First-principles data

Au4ZnIn2Sn3 (P3m1)
functional: r2SCAN meta-GGA
unit cell volume (Z = 1): 226.6 Å³

trigonal CdZn<sub>5</sub>S<sub>3</sub>O<sub>3</sub> (P3m1)
functional: SevenNet-0 (machine-learned potential)
unit cell volume: 202.4 Å³
number of atoms in the cell: 12